Calculated properties

[HSE06] F-43m GaSb(100) on F-43m CuI(100), fit 2 (remark: not checked against measurements): valence band offset of GaSb with respect to CuI = 0.27 eV, conduction band offset of GaSb with respect to CuI = -1.62 eV
[r²SCAN+rVV10] K2LaSmS4 (space group P2/m): valence-band hole effective mass at an angle of 2° to a = 0.85 m0, effective mass of holes in the b direction = 0.90 m0, valence-band hole effective mass at an angle of 2° to the reciprocal axis c* = 3.5 m0
[r²SCAN] CaCuGe3 (calcium copper germanide) (space group I4mm): imaginary part of the interband dielectric function at 0.5 eV = 37, imaginary part of the interband dielectric function at 0.75 eV = 39, imaginary part of the interband dielectric function at 1 eV = 31, imaginary part of the interband dielectric function at 1.25 eV = 27, imaginary part of the interband dielectric function at 1.5 eV = 22, imaginary part of the interband dielectric function at 2 eV = 20
[r²SCAN] K3(ClO4)2Cl (space group P3m1), no spin: cell volume per atom = 18.2 Å³/atom
[r²SCAN+rVV10] C8H24AuIP2 (space group Cmcm): principal EFG component V_zz at the P site = -4.85 ×10²¹ V/m², η_Q(P) = 0.17, principal EFG component V_zz at the I site = -1.78 ×10²¹ V/m², η_Q(I) = 0.54, magnitude of C_Q(I) = 29.6 MHz, highest pure quadrupole resonance frequency of iodine = 8.44 MHz
[r²SCAN+rVV10] K3Al5Te8 (potassium aluminum telluride) (space group C2): G = 15 GPa, Young's modulus of elasticity = 37 GPa
[r²SCAN+U] BaFeO3 (barium iron oxide) (space group Cmcm): largest sphere-integrated spin magnetic moment = 1.84 Bohr magnetons, total energy of the lowest non-AM ordering minus that of the lowest AM ordering = -21 meV per magnetic atom
[HSE06] MnPa6Br15 (manganese protactinium bromide) (space group Im-3m): calculated smallest direct band-gap energy E_g,dir = 0.62 eV
[r²SCAN] K3B6O10Br (space group R3m), at 600 K: phonon frequency at 50% of cumulative κ_lat (grain size 100 nm) = 84 cm⁻¹, phonon frequency at 90% of cumulative κ_lat (grain size 100 nm) = 661 cm⁻¹
[r²SCAN] Ca-Pd-Ag compound CaPd2Ag4 (space group I4/mmm): N(E_F) = 0.31 per eV per atom
[r²SCAN+rVV10] AgAu2GaTe4 (space group I-42m): cell volume per atom = 29.7 Å³/atom
[r²SCAN] Mn-Fe compound Mn17Fe12 (space group I-43m): Fe magnetic moment = 2.54 Bohr magnetons
[r²SCAN] Cu2(SO4)3 (space group C2/c): minimum sulfur–oxygen bond distance d_min = 1.42 angstrom, minimum copper–oxygen bond distance d_min = 1.85 angstrom
[r²SCAN] Ni-Ir compound NiIr (space group R-3m): wavelength of the reflectance dip = 500 nm, dip reflectivity R_dip = 68 %
[HSE06] LiO2 (lithium oxide) (space group P21/c): largest magnitude of the magnetisation integrated over one O-centred atomic sphere = 0.34 Bohr magnetons
[vdW-DF2] SrLaY2Co (space group P2/m), Sc substituting for La, 1 in 6: average DOS within approximately ±0.4 eV of the Fermi level = 1.243 states/eV per atom